Sr3GeS4 (space group Pmn2_1) by r2SCAN+rVV10 => energy above the convex hull 56 meV atom⁻¹, atomisation energy per atom 4.69 eV per atom, density 3.65 g/cm3
AlSn4Sb5 (space group R3m) by r2SCAN+rVV10 => energy above the convex hull 127 meV atom⁻¹, atomisation energy per atom 3.09 eV per atom, density 4.89 g/cm3, E_form (SOC) 0.070 eV per atom
MgMnTe2 (space group R3m) by r2SCAN+rVV10 => energy above the convex hull 23 meV atom⁻¹, atomisation energy per atom 3.35 eV per atom, density 4.31 g/cm3, E_form (SOC) -0.766 eV per atom
tetragonal LaFeAsO by r2SCAN => energy above the convex hull 0.0 meV atom⁻¹, atomisation energy per atom 5.59 eV per atom, density 6.48 g/cm3
KEuPS4 (space group Pnma) by r2SCAN+rVV10 => energy above the convex hull 0.0 meV atom⁻¹, atomisation energy per atom 4.09 eV per atom, density 3.31 g/cm3
Na2Cu(NO3)4 (space group P2_1/c) by r2SCAN+U => energy above the convex hull 0.0 meV atom⁻¹, density 2.47 g/cm3
Sr8AsP3Cl4 (space group R-3m) by r2SCAN+rVV10 => energy above the convex hull 16 meV atom⁻¹, atomisation energy per atom 4.14 eV per atom, density 3.52 g/cm3
Mg3HfZr2N6 (space group C2/m) by r2SCAN => energy above the convex hull 13 meV atom⁻¹, atomisation energy per atom 5.92 eV per atom, density 6.30 g/cm3, E_form (SOC) -1.620 eV per atom
Ca2SnBr6 (space group P-31m) by r2SCAN+rVV10 => energy above the convex hull 14 meV atom⁻¹, atomisation energy per atom 3.66 eV per atom, density 3.82 g/cm3, E_form (SOC) -1.789 eV per atom
Sr2GeSe2S2 (space group Ama2) by r2SCAN+rVV10 => energy above the convex hull 0.0 meV atom⁻¹, atomisation energy per atom 4.39 eV per atom, density 4.18 g/cm3
Cs2NiMnBr6 (space group R-3m) by r2SCAN+U+rVV10 => energy above the convex hull 19 meV atom⁻¹, density 4.73 g/cm3
Ca(HF2)F (space group Cmce) by r2SCAN => energy above the convex hull 20 meV atom⁻¹, atomisation energy per atom 4.62 eV per atom, density 3.07 g/cm3
Na2CeMnS4 (space group Imma) by r2SCAN => energy above the convex hull 33 meV atom⁻¹, atomisation energy per atom 4.24 eV per atom, density 3.57 g/cm3
Mn2TeO6 (space group Pbcm) by r2SCAN+U => energy above the convex hull 0.0 meV atom⁻¹, density 5.69 g/cm3, E_form (SOC) -1.656 eV per atom [measured: Mn2TeO6 (trirutile, P42/mnm): density = 5.69 g/cm³ (powder, 293 K, pycnometry)]
PaGeMoO6 (space group P-31c) by r2SCAN+U => energy above the convex hull 147 meV atom⁻¹, density 7.60 g/cm3, E_form (SOC) -2.576 eV per atom
PbI2 (space group P63mc) by r2SCAN+rVV10 => energy above the convex hull 0.0 meV atom⁻¹, atomisation energy per atom 2.74 eV per atom, density 6.02 g/cm3, E_form (SOC) -0.645 eV per atom [measured: PbI2 (CdI2 type, P-3m1): formation enthalpy = -41.85 kcal/mol (298 K); PbI2 (P-3m1): cohesive energy = 2.02 eV per atom (heats of formation); PbI2 (hexagonal, P-3m1): density = 6160 kg/m³ (298 K)]
clinohedrite (CaZnSiO4·H2O) by r2SCAN => energy above the convex hull 0.0 meV atom⁻¹, atomisation energy per atom 5.00 eV per atom, density 3.35 g/cm3 [measured: density = 3.33 g/cm³ (clinohedrite)]
K2AsTe2 (space group Pnma) by r2SCAN+rVV10 => energy above the convex hull 0.0 meV atom⁻¹, atomisation energy per atom 2.80 eV per atom, density 3.68 g/cm3, E_form (SOC) -0.817 eV per atom
Cu2(OH)3Cl (space group C2/m) by r2SCAN => energy above the convex hull 6 meV atom⁻¹, atomisation energy per atom 3.65 eV per atom, density 3.76 g/cm3 [measured: Cu2(OH)3Cl (atacamite, Pnma): density = 3.76 g/cm³ (specific gravity)]
Cs4WF10 (space group I4) by r2SCAN => energy above the convex hull 0.0 meV atom⁻¹, atomisation energy per atom 4.27 eV per atom, density 4.33 g/cm3, E_form (SOC) -2.971 eV per atom
NH4SmHP3O10 (space group P-1) by r2SCAN+rVV10 (remark: 4f levels left out) => energy above the convex hull 0.0 meV atom⁻¹, density 3.35 g/cm3
Ca2PtO4 (space group Pbam) by r2SCAN => energy above the convex hull 0.0 meV atom⁻¹, atomisation energy per atom 5.24 eV per atom, density 6.42 g/cm3, E_form (SOC) -2.227 eV per atom
CoTa2S6 (space group C2/m) by r2SCAN+rVV10 => energy above the convex hull 48 meV atom⁻¹, atomisation energy per atom 5.39 eV per atom, density 5.93 g/cm3, E_form (SOC) -0.927 eV per atom
rhombohedral alite (Ca3SiO5) by r2SCAN => energy above the convex hull 60 meV atom⁻¹, atomisation energy per atom 6.03 eV per atom, density 3.13 g/cm3 [measured: density = 3.224 g/cm³ (hexagonal)]